First-principles data

RbCu2ZrCl8 in P-1; DFT-HSE06; calculated Eg: 1.06 eV
Tl3CdCl5 in C2/m, (110) surface; r²SCAN+rVV10 (remark: perhaps lowered by a distortion); E_surf: 0.30 J/m2
Zr₃CTe in Cmcm; DFT-r2SCAN; first-neighbor distance r(Zr–C): 2.30 Å; first-neighbor distance r(Zr–Te): 2.93 Å
ScHf3Be4Ge4 in P-6m2, (30-31) surface; DFT-PBEsol; E_surf: 2.05 J/m2
IrNi₁₂Ga₃ in P4/mmm; BEEF-vdW (remark: doubtful: it includes the strain energy of another functional's geometry); formation enthalpy: -0.19 eV per atom
Mg₁₆Al₁₂Sb in Cm; DFT-r2SCAN; volume: 19.9 A^3/atom
Ti₅MnSb₃ in P6₃/mcm, (213̄0) face; DFT-r2SCAN; vacuum work function: 4.18 eV
SiTeO₅ in Pna2₁; r²SCAN+rVV10; formation enthalpy: -1.81 eV per atom